Simulation summary

At the r2SCAN+U level, Ni3Li2TeO8 (C2/m) shows a density of 5.12 g/cm³ and an energy above competing phases of 0 meV/atom.
At the r2SCAN+rVV10 level, Bi4O7 (P212121) shows a density of 9.42 g/cm³, an energy above competing phases of 13 meV/atom and a cohesive energy of 3.99 eV/atom.
According to DFT (r2SCAN), AuScSb (P63/mmc) has a density of 8.94 g/cm³, an energy above competing phases of 58 meV/atom, a cohesive energy of 4.08 eV/atom and a states at Fermi level of 0.07 per eV per atom.
At the DFT (r2SCAN) level, ZnNa2GeO4 (Pc) shows a density of 3.89 g/cm³, an energy above competing phases of -20 meV/atom and a cohesive energy of 4.25 eV/atom.
According to r2SCAN+rVV10, V3S4 (trivanadium tetrasulfide) (C2/m) has a density of 4.07 g/cm³, an energy above competing phases of -40 meV/atom, a cohesive energy of 5.20 eV/atom and a states at Fermi level of 0.07 per eV per atom.
According to DFT (r2SCAN), Li6SiS4I2 (P1) has a density of 2.59 g/cm³ and a cohesive energy of 3.52 eV/atom.
At the DFT (r2SCAN) level, CsCl-type europium telluride shows a density of 7.24 g/cm³, an energy above competing phases of 274 meV/atom, a cohesive energy of 3.92 eV/atom and a states at Fermi level of 0.19 per eV per atom. Measurements on EuTe (phase not stated) find a density of 6.48 g/cm³ (298 K, cubic crystals).
At the DFT (r2SCAN) level, CoGeO3 (cobalt metagermanate) (R-3) shows a density of 6.07 g/cm³, an energy above competing phases of 20 meV/atom and a cohesive energy of 4.97 eV/atom.
According to DFT (r2SCAN), PdUAs (C2/m) has a density of 11.12 g/cm³, a cohesive energy of 5.05 eV/atom and a states at Fermi level of 0.512 per eV per atom.
According to DFT (r2SCAN), CaLiSb (Pnma) has a density of 3.80 g/cm³, an energy above competing phases of -94 meV/atom and a cohesive energy of 3.18 eV/atom.
According to DFT (PBE), AuLuS2 (R-3m) has a density of 7.03 g/cm³, an energy above competing phases of 28 meV/atom and a cohesive energy of 4.61 eV/atom.
According to DFT (r2SCAN), TaTlBr5Cl3 (P1) has a density of 4.68 g/cm³, an energy above competing phases of 32 meV/atom and a cohesive energy of 3.10 eV/atom.
At the r2SCAN+rVV10 level, Rb2NaSbCl6 (Fm-3m) shows a density of 2.96 g/cm³ and a cohesive energy of 3.15 eV/atom.
At the DFT (r2SCAN) level, CaMg2GaN3 (P63/mmc) shows a density of 3.78 g/cm³, an energy above competing phases of 98 meV/atom and a cohesive energy of 4.05 eV/atom.
According to DFT (r2SCAN), Pt2HfTh (P21/m) has a density of 15.46 g/cm³, an energy above competing phases of 28 meV/atom, a cohesive energy of 7.15 eV/atom and a states at Fermi level of 0.56 per eV per atom.
At the DFT (r2SCAN) level, TcMo (Pm-3m) shows a density of 10.73 g/cm³, an energy above competing phases of 70 meV/atom, a cohesive energy of 5.87 eV/atom and a states at Fermi level of 1.09 per eV per atom.
According to DFT (r2SCAN), LiCuF4 (Cmc21) has a density of 3.53 g/cm³, an energy above competing phases of 62 meV/atom and a cohesive energy of 3.63 eV/atom.
At the r2SCAN+U level, PdFeCsF6 (Imma) shows a density of 4.49 g/cm³ and an energy above competing phases of -4 meV/atom. In experiments on PdFeCsF6 (cubic, Fd-3m), the density is 4.51 g/cm³ (X-ray).
According to DFT (r2SCAN), Hg3SrGe (P4/nmm) has a density of 9.85 g/cm³, a cohesive energy of 1.72 eV/atom and a states at Fermi level of 0.324 per eV per atom.
At the r2SCAN+rVV10 level, GaGeTe (gallium germanium telluride) (R-3m) shows a density of 5.38 g/cm³, an energy above competing phases of -2 meV/atom and a cohesive energy of 3.47 eV/atom. Experiment gives GaGeTe (R-3m) a density of 5.3 g/cm³ (rhombohedral, directly measured, below X-ray density).
According to DFT (r2SCAN), U3AsN4 (P4/mmm) has a density of 11.42 g/cm³, a cohesive energy of 6.38 eV/atom and a states at Fermi level of 0.38 per eV per atom.
At the DFT (r2SCAN) level, ErPO4 (erbium phosphate) (Cmcm) shows a density of 6.18 g/cm³ and an energy above competing phases of 33 meV/atom.
At the DFT (r2SCAN) level, A15 Ti3Ir (Pm-3n) (no spin) shows a density of 8.95 g/cm³, a cohesive energy of 5.90 eV/atom and a states at Fermi level of 1.378 per eV per atom.
According to DFT (r2SCAN), KSc2F7 (Cmmm) has a density of 3.12 g/cm³, an energy above competing phases of -23 meV/atom and a cohesive energy of 5.57 eV/atom.
According to DFT (r2SCAN), Os2CsP2 (I4/mmm) (non-spin-polarized) has a density of 8.38 g/cm³, a cohesive energy of 5.21 eV/atom and a states at Fermi level of 0.49 per eV per atom.
At the DFT (r2SCAN) level, PaCsOCl4 (P4/mcc) (non-spin-polarized) shows a density of 3.75 g/cm³ and a cohesive energy of 4.76 eV/atom.
According to DFT (r2SCAN), VCO3 (R-3c) has a density of 3.80 g/cm³, an energy above competing phases of 138 meV/atom and a cohesive energy of 6.02 eV/atom.
According to DFT (r2SCAN), Ir2BeB2 (P63/mmc) has a density of 13.26 g/cm³, an energy above competing phases of 179 meV/atom, a cohesive energy of 6.37 eV/atom and a states at Fermi level of 0.25 per eV per atom.
At the DFT (r2SCAN) level, DyCaS2 (Fd-3m) shows a density of 5.10 g/cm³, an energy above competing phases of 21 meV/atom and a states at Fermi level of 0.34 per eV per atom.
At the r2SCAN+rVV10 level, AuLiCs3I5 (Cm) shows a density of 4.99 g/cm³ and a cohesive energy of 2.82 eV/atom.
According to r2SCAN+rVV10, cubic VBaO3 has a density of 6.50 g/cm³, an energy above competing phases of 48 meV/atom, a cohesive energy of 6.18 eV/atom and a states at Fermi level of 0.29 per eV per atom.
According to DFT (PBEsol), Fe2Tl7O2Cl8 (I4/mmm) has a density of 6.80 g/cm³ and a states at Fermi level of 0.23 per eV per atom.